[HSE06] AgSiF5 (C2/c): calculated Eg = 5.29 eV
[HSE06] Li3HfV2S6 (C2/m): calculated Eg = 1.15 eV
[HSE06] Lu2MgS4 thiospinel: calculated Eg = 2.88 eV
[HSE06] CsNiNpSe3 (P21/m, no. 11): calculated Eg = 0.00 eV